DFT results

LiCo2Al [I4/mmm]; DFT-r2SCAN; unit cell volume: 93.60 Å³; number of formula units Z: 2; volume per atom: 11.70 Å³
Ca2SiO3Cl2 [I4/m, no. 87]; DFT-r2SCAN; unit cell volume (64 atoms): 1071 Å³
In3NbS6 [C2/m]; r²SCAN+rVV10; unit cell volume: 3592 Å³; number of formula units Z: 16; volume per atom: 22.45 Å³
Pb3Hg2Se2Te3 [Immm, no. 71]; MACE-MPA-0 (machine-learned potential); unit cell volume (Z = 2): 618.8 Å³; volume per atom: 30.94 Å³
TlSc3N2 [P63/mmc, no. 194]; r²SCAN+rVV10; unit cell volume: 181.0 Å³; number of atoms in the cell: 12
Hf3Te2 [I4/mmm]; HSE06+D3(BJ); unit cell volume: 228.0 Å³; number of atoms in the cell: 10
Sc3WO7 [C2221]; r²SCAN+U; unit cell volume: 502.9 Å³; number of formula units Z: 4
RbLu2F7 [Imma]; r²SCAN+rVV10; unit cell volume: 604.0 Å³; number of atoms in the cell: 40